DFT results

According to HSE06 + SOC, hole transport in CdHgTe2 [P-4m2, no. 115] has an absolute Seebeck coefficient S(T = 600 K) at doping level N = 1e+18 cm⁻³ of 485 uV/K, an absolute Seebeck coefficient S(T = 600 K) at doping level N = 1e+19 cm⁻³ of 341 uV/K, an absolute Seebeck coefficient S(T = 600 K) at doping level N = 1e+20 cm⁻³ of 160 uV/K and an absolute Seebeck coefficient S(T = 600 K) at doping level N = 1e+21 cm⁻³ of 54 uV/K.